Calculated properties

When Sc3Ag4Ge2Si2 (Immm) is calculated with r²SCAN, the N_3d(EF) of Sc in states/(eV·Sc atom) is 0.48, the N_4d(EF) of Ag in states/(eV·Ag atom) is 0.055, the N_4s(EF) of Ge in states/(eV·Ge atom) is 0.009, the N_4p(EF) of Ge in states/(eV·Ge atom) is 0.10 and the N_3p(EF) of Si in states/(eV·Si atom) is 0.24. We ran r²SCAN on YNi6Ga6 (Immm) and found that its stiffness matrix element C44 is 57.1 GPa, its stiffness matrix element C55 is 79.5 GPa and its stiffness matrix element C66 is 62.4 GPa. We ran r²SCAN on ScMgAuAl (F4̄3m) and found that its density of states at the Fermi level with spin-orbit coupling is 0.32 per eV per atom. We ran r²SCAN on La₆MnGe₂S₁₄ (P3) (remark: without LO-TO splitting) and found that its top zone-centre optical mode is 426 1/cm. We ran r²SCAN on MnCo₄Al₂In (Pmmm) (remark: doubtful) and found that its formation energy per atom is -0.2 eV atom⁻¹. When C₂₈H₁₈Br₄CoF₂N₂O₂ (C2) is calculated with r2SCAN+rVV10, the electron effective mass is 26.00 m0. We ran r2SCAN+rVV10 on Rb₂CdAsH (P2₁/m) and found that its energy above the convex hull is 31 meV per atom, its E_coh is 2.08 eV atom⁻¹ and its mass density is 3.99 g/cm3. We ran r2SCAN+rVV10 on Ca₄Au₂Bi₅ (P2/m) and found that its density of states at the Fermi level with spin-orbit coupling is 0.37 per eV per atom.